According to PET-OMAD-S (machine-learned potential), rhombohedral yttrium oxyfluoride has a unit cell volume (hexagonal axes) of 231.9 Å³ and a number of atoms in the cell of 18.